Crystal; Symmetry; System; Functional; Result
Zr₆MnSn₂; P6̄2m; -; HISS; calculated band gap 0.00 eV
LaCrO₃; R3̄c; temperature: 600 K; r2SCAN+U; "lattice thermal conductivity 2.0 W/(m K); isotopically pure lattice thermal conductivity 2.0 W/(m K); lattice thermal conductivity in 100 nm grains 2.0 W/(m K); lattice thermal diffusivity 0.62 mm²/s; isochoric heat capacity 3.29 MJ/(m³ K); heat capacity weighted anharmonic linewidth percent of frequency 6.1"
SrMg₂FeH₈; P3̄m1; temperature: 300 K; DFT (r2SCAN); "median free path (heat carriers) 33 nm; median speed (heat carriers) 3.3 km/s; median lifetime (heat carriers) 10 ps"
Mo₂Si; I4/mcm; -; optPBE-vdW; density of states within about 0.2 eV of the Fermi level 0.823 states/eV per atom
CdZn3O4; R-3m; -; DFT (r2SCAN); "elastic constant C33 297.8 GPa; elastic constant C44 61.55 GPa; Poisson's ratio (Hill average) 0.340; longitudinal speed of sound in a polycrystal 6.000 km/s; transverse speed of sound in a polycrystal 2.951 km/s; elastic Debye temperature 450.6 K"
NbPd6Sn; P4/mmm; -; DFT (r2SCAN); density of states within about 0.2 eV of the Fermi level 0.531 states/eV per atom
(001)-oriented PtPaSe surface; P4/nmm; -; DFT (LDA); surface energy 0.59 J/m2
CsHgHF6; Cm; -; DFT (r2SCAN); volume 16.4 Å³/atom